According to DFT-HSE06, NaLi₂AcSb₂ (space group P3̄m1, #164) has a conventional cell volume (Z = 1) of 154.5 Å³. According to DFT-r2SCAN, ScPd₂Si (space group Pnma, #62) has a unit cell volume of 256.5 Å³, a number of formula units Z of 4 and a volume per atom of 16.03 Å³. At the DFT-r2SCAN level, Ba4Mg4Pb3Ge (space group I4mm) shows a unit cell volume (24 atoms) of 789.1 Å³ and a volume per atom of 32.88 Å³. According to DFT-r2SCAN, KSi(CN₂)N (space group Pca2₁, #29) has a cell volume V (24 atoms) of 347.5 Å³ and a volume per atom of 14.48 Å³. At the DFT-r2SCAN level, LiCa₆Ni₂ (space group Immm, #71) shows a cell volume (Z = 4) of 1075 Å³. According to r2SCAN+U, Ni₂ThO₄ (space group P4/nmm, #129) has a unit cell volume of 163.9 Å³ and a number of formula units Z of 2. At the DFT (LDA) level, Sr₂IrCu (space group R3m, #160) shows a volume of the conventional unit cell (hexagonal axes) of 346.8 Å³ and a number of formula units Z of 3. At the DFT-r2SCAN level, Ba₃La₂Ge₃ (space group P6₃/mcm, #193) shows a cell volume V of 564.6 Å³ and a number of formula units Z of 2.